Computed values

PbCrSr2O6 in Fm-3m, No. 225 / DFT-LDA (remark: another spin order may be lower) / total magnetization: 1.99 μB per formula unit
BiNaO2 in Pm, No. 6 / HSE06+D3 / total magnetization: 0.00 μB per formula unit
Mn2Cu3K3O10 in Cm, No. 8 / r2SCAN+U / total magnetization: 0.00 μB per formula unit
La3KS2F6 in P4mm, No. 99 / r2SCAN meta-GGA / total magnetization: 0.00 μB per formula unit